## KAgZnBr4 in P21/m, No. 11
r2SCAN+rVV10 results
formation enthalpy: -1.11 eV atom⁻¹